Simulation summary

- Pm-3m Ti3AlN(110) on R3m BaTiO3(11-20): r2SCAN+rVV10 with HSE06 band edges (remark: this method failed a lab check: a barrier's change between two metals on one substrate) electron barrier 0.288 eV, hole barrier 3.38 eV
- SrIr4SnP2 (P4/mmm), 193Ir Mössbauer parameters: r²SCAN isomer shift against Ir metal (Ir) -0.54 mm/s